DFT results

monoclinic BiO<sub>2</sub>(100) with an orthorhombic BiNbO<sub>4</sub>(010) overlayer | r2SCAN+rVV10 with HSE06 band edges | hole barrier from BiNbO<sub>4</sub> into BiO<sub>2</sub> 0.114 eV | electron barrier from BiO<sub>2</sub> into BiNbO<sub>4</sub> 1.95 eV
F-43m AlP(110) on F-43m ZnSe(110) | r2SCAN+rVV10 | hole barrier from AlP into ZnSe -0.22 eV
tetragonal K<sub>2</sub>HgO<sub>2</sub>(001) with a cubic CdS(100) overlayer | r2SCAN+rVV10 with HSE06 band edges | hole barrier from CdS into K<sub>2</sub>HgO<sub>2</sub> -0.942 eV | electron barrier from K<sub>2</sub>HgO<sub>2</sub> into CdS -2.12 eV
Fm-3m KH(110) on P63/mmc Mg3BN3(10-10) | r2SCAN+rVV10 with HSE06 band edges | hole barrier from KH into Mg<sub>3</sub>BN<sub>3</sub> -1.29 eV | electron barrier from Mg<sub>3</sub>BN<sub>3</sub> into KH 0.642 eV